| formula | symmetry | functional | result |
|---|---|---|---|
| TaWCSi | C2/m, no. 12 | MACE-MPA-0 (machine-learned potential) | conventional cell volume 207.0 Å³; number of formula units Z 4; volume per atom 12.93 Å³ |
| scandium aluminum oxide (Sc₂Al₄O₉) | P3̄c1, no. 165 | r2SCAN | conventional cell volume (Z = 2) 285.6 Å³ |
| Mg₆SiGe₂ | Immm, no. 71 | PBEsol+D3 | conventional cell volume 380.5 Å³; number of atoms in the cell 18; volume per atom 21.14 Å³ |
| sodium neptunium fluoride (Na₂NpF₆) | C2, no. 5 | r2SCAN | conventional cell volume 448.6 Å³; number of formula units Z 4 |
| rock-salt GaP | - | HSE06 | conventional cell volume 133.8 Å³; number of atoms in the cell 8 |
| zinc-blende CuBr | - | r2SCAN-L | conventional cell volume 182.6 Å³; number of atoms in the cell 8 |
| ruthenium gallium oxide (RuGaO₄) | P2₁/c, no. 14 | MACE-MPA-0 (machine-learned potential) | conventional cell volume 128.9 Å³; number of atoms in the cell 12 |
| potassium tin sulfide (KSnS₃) | P1̄, no. 2 | r2SCAN+rVV10 | conventional cell volume (Z = 2) 262.3 Å³ |
| MgCd₂ intermetallic | C2/m, no. 12 | MACE-MPA-0 (machine-learned potential) | conventional cell volume (12 atoms) 262.4 Å³ |
| TiAuZn₂ intermetallic | F4̄3m, no. 216 | PBEsol | conventional cell volume 241.1 Å³; number of atoms in the cell 16 |
| W₃Nb intermetallic | Cmcm, no. 63 | r2SCAN | conventional cell volume (Z = 4) 262.0 Å³; volume per atom 16.38 Å³ |
| silver magnesium fluoride (AgMg₂F₅) | Cmcm, no. 63 | r2SCAN | conventional cell volume (Z = 4) 395.5 Å³; volume per atom 12.36 Å³ |